NdPdScSe3 (P21/m, No. 11) / r2SCAN meta-GGA / volume of the conventional unit cell 266.0 Å³ / number of formula units Z 2 / volume per atom 22.17 Å³
DyIrSi3 (I4mm) / HSE12s / volume of the conventional unit cell 168.4 Å³ / number of formula units Z 2
LaSi2Y (Pmc21, No. 26) / r²SCAN+SOC / volume of the conventional unit cell 191.2 Å³ / number of atoms in the cell 8 / volume per atom 23.90 Å³
BiOY (P4/nmm, No. 129) / r2SCAN meta-GGA / volume of the conventional unit cell 129.9 Å³ / number of atoms in the cell 6